| crystal | symmetry | system | lab value | method | result |
|---|---|---|---|---|---|
| NiMnF6 | R-3 | transition: Curie | Curie-Weiss temperature 44 K (LiSbF6 type) | r2SCAN fit to orders | mean-field Curie temperature by the fit to orders 40 K; Curie-Weiss temperature by the fit to orders 39 K; magnon bandwidth by the fit to orders 19 meV; spin-wave stiffness by the fit to orders 11 meV Å² |
| Mn2TaMoO6 | R3 | transition: Curie | - | r2SCAN+U fit to orders | mean-field Curie temperature by the fit to orders 231 K; Curie-Weiss temperature by the fit to orders -293 K |